Calculated properties

Within DFT-PBEsol, Al$_2$B$_2$InPSb$_4$ (space group Imm2, orthorhombic) is found to have a unit cell volume of 469.1 Å³ and a number of atoms in the cell of 20.
H$_4$O$_4$Pb (space group Fdd2, orthorhombic) was studied in r2SCAN+rVV10, where its conventional cell volume (72 atoms) equals 610.6 Å³.
BaCrP (space group P4/nmm, tetragonal) was studied in r2SCAN+rVV10, where its unit cell volume equals 167.5 Å³ and its number of formula units Z equals 2.
Within DFT-r2SCAN, Co$_3$Ga$_2$Sn (space group Cmmm, orthorhombic) is found to have a cell volume V (12 atoms) of 179.9 Å³.
Co$_2$FeInSe$_4$ (space group I2$_1$2$_1$2$_1$, orthorhombic) was studied in DFT-r2SCAN, where its cell volume (32 atoms) equals 741.8 Å³.
Within r2SCAN+rVV10, Ca2AuN (space group Cmcm) is found to have a cell volume of 309.8 Å³ and a number of formula units Z of 4.
SiSn (space group Cm, monoclinic) was studied in MACE-MPA-0 (machine-learned potential), where its unit cell volume (12 atoms) equals 324.0 Å³ and its volume per atom equals 27.00 Å³.
Within DFT-PBEsol, MgCd2As2 (space group P-3m1) is found to have a unit cell volume (5 atoms) of 109.2 Å³.
Na2ZrGeTe4 (space group P2/m) was studied in r2SCAN+rVV10, where its unit-cell volume (8 atoms) equals 229.4 Å³ and its volume per atom equals 28.67 Å³.
Within DFT-PBEsol, Al$_3$GaMg$_2$O$_8$ (space group R$\bar{3}$m, rhombohedral) is found to have a cell volume (hexagonal axes) of 409.3 Å³ and a number of atoms in the cell of 42.
BeCd$_3$S$_4$ (space group I$\bar{4}$2m, tetragonal) was studied in PET-OMAD-S (machine-learned potential), where its cell volume V equals 344.2 Å³, its number of atoms in the cell equals 16 and its volume per atom equals 21.51 Å³.
Al$_3$Ir$_4$Ti (space group P4/mmm, tetragonal) was studied in PET-OMat-S (machine-learned potential), where its conventional cell volume equals 113.3 Å³ and its number of formula units Z equals 1.
Within DFT-r2SCAN, orthorhombic Co$_2$Si is found to have a volume of the unit cell (12 atoms) of 125.0 Å³.
Within DFT (LDA), Nb$_3$Ta (space group Fm$\bar{3}$m, cubic) is found to have a volume of the conventional unit cell of 274.8 Å³ and a number of formula units Z of 4.
InO (space group Pbca) was studied in DFT-HSE06, where its unit cell volume equals 317.8 Å³ and its number of atoms in the cell equals 16.
ZrRhAl (space group P-62m) was studied in OFR2, where its volume of the unit cell equals 152.3 Å³, its number of atoms in the cell equals 9 and its volume per atom equals 16.93 Å³.
Within DFT-PBEsol, PdSi$_2$Zr (space group R$\bar{3}$m, rhombohedral) is found to have a unit-cell volume (hexagonal axes, Z = 3) of 190.8 Å³.
Within DFT-r2SCAN, Cu$_2$PdSi (space group Amm2, orthorhombic) is found to have a cell volume of 102.0 Å³ and a number of formula units Z of 2.
Within DFT-r2SCAN, BaRh$_2$S$_6$Si (space group P$\bar{1}$, triclinic) is found to have a volume of the unit cell (Z = 2) of 459.6 Å³.
Within rigid-ion Morse (force field), TiO2 (space group P3221) is found to have a unit cell volume of 172.7 Å³ and a number of formula units Z of 3.
Within DFT-r2SCAN, Ba$_2$IrS$_6$Zn (space group Fm$\bar{3}$m, cubic) is found to have a conventional cell volume (40 atoms) of 893.5 Å³.
Within DFT-r2SCAN, Ga$_5$Mg$_5$Pt$_2$ (space group C2/m, monoclinic) is found to have a volume of the unit cell of 433.4 Å³ and a number of formula units Z of 2.
Cu$_2$Hf$_5$Ir$_4$Zr (space group C2/m, monoclinic) was studied in DFT-PBEsol (remark: doubtful: it relaxed to a cell whose proportions differ from the given one's by over 8%), where its volume of the conventional unit cell equals 406.6 Å³, its number of formula units Z equals 2 and its volume per atom equals 16.94 Å³.
Within DFT-PBEsol, Fe2Co3Pd4 (space group C2/m) is found to have a unit cell volume of 228.3 Å³ and a number of formula units Z of 2.